Calculated properties

| compound | symmetry | system | functional | E_vac − E_F [eV] |
|---|---|---|---|---|
| Mn3Al4Ge2 | C2 | (201)-oriented surface | DFT-r2SCAN | 4.32 |
| Li2SrAg2Sb2 | R-3m | (0001) surface | DFT-r2SCAN | 2.52 |
| TbV4Fe8 | I4/mmm | (110)-oriented surface, terminated by TbFe2 over 2 Fe | DFT-r2SCAN | 3.33 |
| BaCu2Sb2 | I4/mmm | (001)-oriented surface, terminated by a half layer of Ba over Sb | DFT-r2SCAN | 2.44 |